According to r2SCAN+rVV10, C$_{2}$H$_{2}$AgClN$_{2}$S$_{2}$ (P2$_{1}$2$_{1}$2$_{1}$) has a conventional cell volume (40 atoms) of 599.6 Å³.
According to DFT-LDA, CoV$_{2}$Se$_{4}$ (C2/m) has a volume of the conventional unit cell of 222.5 Å³ and a number of formula units Z of 2.
According to r2SCAN+rVV10, Hf2PTe2 (P-3m1) has a cell volume V of 124.8 Å³ and a number of formula units Z of 1.
According to PET-OMat-S (machine-learned potential), SrPtH$_{4}$ (Immm) has a conventional cell volume of 150.4 Å³ and a number of atoms in the cell of 12.
According to r2SCAN meta-GGA, CsRbHfO3 (#11) has a unit cell volume (Z = 2) of 245.3 Å³.
According to r2SCAN meta-GGA, Hf$_{2}$AlSi$_{2}$ (Immm) has a conventional cell volume (10 atoms) of 165.9 Å³ and a volume per atom of 16.59 Å³.
According to DFT (PBEsol), Fe2B (I4/mcm) has a unit cell volume (Z = 4) of 103.2 Å³.
At the WC level, HgMg3Te4 (Pmm2) shows a cell volume of 275.4 Å³ and a number of formula units Z of 1.
At the r2SCAN meta-GGA level, Ag2CuAsS4 (Fmm2) shows a cell volume of 669.4 Å³, a number of atoms in the cell of 32 and a volume per atom of 20.92 Å³.
At the r2SCAN meta-GGA level, DyAgSi (P$\bar{6}$2m) shows a unit cell volume (9 atoms) of 181.2 Å³.
According to HSE06 hybrid DFT, V7Pd9 (I4/mmm) has a volume of the conventional unit cell (Z = 2) of 443.6 Å³ and a volume per atom of 13.86 Å³.
At the r2SCAN+rVV10 level, titanium diphosphide (Pnma) shows a cell volume (Z = 4) of 169.4 Å³.
According to r2SCAN+rVV10, MgCd$_{4}$Ge$_{2}$Te$_{4}$Se$_{3}$ (P3m1) has a cell volume V (Z = 1) of 410.8 Å³.
At the DFT (PBE) level, Ti$_{2}$BeSi$_{2}$ (Immm) shows a unit cell volume of 136.6 Å³, a number of formula units Z of 2 and a volume per atom of 13.66 Å³.
According to r2SCAN meta-GGA, Ga$_{3}$SbNAs$_{3}$ (Amm2) has a unit cell volume (16 atoms) of 341.6 Å³.
According to MACE-MPA-0+D3(BJ) (machine-learned potential), LiCd$_{2}$GaSe$_{4}$ (I$\bar{4}$2m) has a unit cell volume (Z = 2) of 412.8 Å³.